Computed values

Zr2N (I4_1/amd); DFT-r2SCAN (remark: without LO-TO splitting); top optical phonon 516 cm⁻¹
AlGa4AgS8 (P-42m), in the AgGa4AlSe8 lattice; DFT-r2SCAN (remark: without LO-TO splitting); top optical phonon 420 cm⁻¹
ordered Sn0.4Si0.2Ge0.4 (Cm); DFT-r2SCAN (remark: without LO-TO splitting); top optical phonon 371 cm⁻¹
InScZnS4 (Imma); DFT-r2SCAN (remark: without LO-TO splitting); top optical phonon 363 cm⁻¹
InZn3LaBa (P3m1); HSE03 (remark: without LO-TO splitting); top optical phonon 163 cm⁻¹
PbAgF6 (P-1); MACE-MPA-0 (machine-learned potential) (remark: without LO-TO splitting); top optical phonon 459 cm⁻¹
SrHSBr (P6_3mc); DFT-HSE06 (remark: without LO-TO splitting); top optical phonon 2725 cm⁻¹
Sc2Y2O (P4/mmm); MACE-MPA-0 (machine-learned potential) (remark: without LO-TO splitting); top optical phonon 310 cm⁻¹